Simulation summary

Within DFT (r2SCAN), Hg3GeF6 [R-3m] is found to have a magnetic moment of 0.00 μB/atom.
SnZnMo2Ta4 [Pmmm] was studied in DFT (r2SCAN), where its magnetic moment equals 0.00 μB/atom.
Within DFT (PBE), Li5AgBi2 [P-4m2] is found to have a magnetic moment of 0.00 μB/atom.
W2BaCs2O8 [R-3m] was studied in DFT (PBEsol), where its magnetic moment equals 0.00 μB/atom.
SbBr4Cl [Cmcm] was studied in r2SCAN+D4, where its magnetic moment equals 0.00 μB/atom.
TiZrGeSi3 [Pmma] was studied in DFT (LDA), where its magnetic moment equals 0.00 μB/atom.
Within DFT (r2SCAN), Pb2Cs2S3 [I2_13] is found to have a magnetic moment of 0.00 μB/atom.
CuCo4Hf3B2 [P4/mbm] was studied in DFT (r2SCAN), where its magnetic moment equals 0.39 μB/atom.